First-principles data

crystal & theory & remark & result \\
\hline
Rh(111) on PdSi(111) (MnP structure) & r2SCAN+rVV10 & this method failed its lab check & work of separation 4.01 J/m2; work of adhesion Wad (at most 2γ_metal) 4.01 J/m2; contact angle 60 degrees \\
KBiS2(10-14)/YNiSb(110) & r2SCAN+rVV10 & - & work of separation 1.31 J/m2; minimum distance across the interface d_min 2.30 Å \\
MoN(11-20)/RbTmO2(0001) & r2SCAN+rVV10 & this method failed a lab check: work of separation & work of separation 0.43 J/m2 \\
AgAlS2(101)/Sr2In2O5(100) & r2SCAN+rVV10 & - & work of separation 1.85 J/m2; minimum distance across the interface d_min 1.73 Å; interfacial dipole shift 0.53 eV \\
ThCu2P2(0001)/Bi2Se3(0001) & r2SCAN+rVV10 & - & work of separation 0.679 J/m2; minimum distance across the interface d_min 2.49 Å; interfacial dipole shift 0.131 eV \\
ScB2(10−11) with a CuAu(101) overlayer & r2SCAN+rVV10 & - & work of separation 3.12 J/m2; work of adhesion Wad (at most 2γ_metal) 2.81 J/m2; contact angle 0 degrees; film–substrate separation 1.79 Å \\
I4/mmm NbGa3(001) on Pm-3m HoRh(100) & r2SCAN+rVV10 & - & work of separation 3.74 J/m2; minimum distance across the interface d_min 2.43 Å; contact potential difference 0.47 eV \\
Fe2O3(01-12)/hexagonal MoS2(0001) & r2SCAN+rVV10 & - & work of separation 0.465 J/m2; minimum distance across the interface d_min 2.89 Å; interfacial dipole shift 0.277 eV \\
P-6m2 NbN(10-10) on Fm-3m Cu(100) & r2SCAN+rVV10 & - & work of separation 2.02 J/m2; minimum distance across the interface d_min 2.00 Å; contact potential difference 0.894 eV \\
F-43m GaN(110) on Ia-3 Y2O3(110) & r2SCAN+rVV10 & - & work of separation 1.63 J/m2; minimum distance across the interface d_min 1.86 Å; interfacial dipole shift 2.18 eV \\
Ba2ZnBi2(011)/hexagonal Si3N4(11-20) & r2SCAN+rVV10 & - & work of separation 1.85 J/m2; minimum distance across the interface d_min 2.02 Å; interfacial dipole shift -2.10 eV \\
Te(10-10)/Sr4P2O(101) & r2SCAN+rVV10 & - & work of separation 0.95 J/m2; minimum distance across the interface d_min 2.48 Å; interfacial dipole shift 2.01 eV \\